Calculated properties

| compound | space group | functional | remark | largest atomic magnetic moment [μB] | magnetization [T] | absolute spin polarisation at the Fermi level [%] | lowest energy among non-FM spin configurations, referenced to FM [meV per magnetic atom] |
|---|---|---|---|---|---|---|---|
| Y2MnFeO6 | P21/c | r²SCAN | the magnetic order is undecided | 3.76 | 0.10 | 100 | -134.3 |